DFT results

crystal; symmetry; case; functional; remark; result
orthorhombic ScOCl; Pmmn; nickel replacing scandium; HSE06; -; "transition level ε(+1/0) measured from the VBM 0.79 eV; transition level ε(+1/0) measured down from the CBM 5.20 eV; transition level ε(0/−1) measured from the VBM 1.29 eV; transition level ε(0/−1) measured down from the CBM 4.71 eV; transition level ε(−1/−2) measured from the VBM 5.37 eV; transition level ε(−1/−2) measured down from the CBM 0.63 eV"
quartz (SiO₂); P3₂21; carbon replacing silicon adjacent to an interstitial potassium atom; HSE06; the host may rearrange around C_Si–K_i(-1); "transition level ε(0/−1) measured from the VBM 5.84 eV; transition level ε(0/−1) measured down from the CBM 1.95 eV"
Cu2Al2TeSe3; C2; Co on Cu's site; DD-RSH-CAM; -; "transition level ε(+1/0) measured from the VBM 2.21 eV; transition level ε(+1/0) measured down from the CBM 0.49 eV"
Ca4(CN2)N2; Pnma; interstitial H; r²SCAN with HSE06 band edges; -; "transition level ε(+1/−1) measured from the VBM 1.86 eV; transition level ε(+1/−1) measured down from the CBM 0.93 eV"
tetragonal ordered Hf₀.₅Ti₀.₅O₂; I4₁/a; nitrogen replacing oxygen; r²SCAN with HSE06 band edges; further charges may be stable; "transition level ε(+3/+2) measured from the VBM 1.50 eV; transition level ε(+3/+2) measured down from the CBM 3.47 eV; transition level ε(+2/−1) measured from the VBM 1.79 eV; transition level ε(+2/−1) measured down from the CBM 3.18 eV"
orthorhombic-I ZrO2; Pbca; Al on Zr's site; r²SCAN with HSE06 band edges; -; "transition level ε(+2/+1) measured from the VBM 1.03 eV; transition level ε(+2/+1) measured down from the CBM 4.35 eV; transition level ε(+1/−1) measured from the VBM 1.40 eV; transition level ε(+1/−1) measured down from the CBM 3.98 eV"
InAlN2; Pna21; interstitial Al; r²SCAN with HSE06 band edges; further charges may be stable; "transition level ε(+3/+2) measured from the VBM 2.34 eV; transition level ε(+3/+2) measured down from the CBM 0.44 eV; transition level ε(+2/+1) measured from the VBM 2.62 eV; transition level ε(+2/+1) measured down from the CBM 0.15 eV; transition level ε(+1/0) measured from the VBM 2.75 eV; transition level ε(+1/0) measured down from the CBM 0.03 eV"
monoclinic NaVO₂F₂; P2₁; chlorine replacing oxygen, site 2a: 0.22 0.04 0.56; HSE06; further charges may be stable; "transition level ε(+1/0) measured from the VBM 2.13 eV; transition level ε(+1/0) measured down from the CBM 1.73 eV"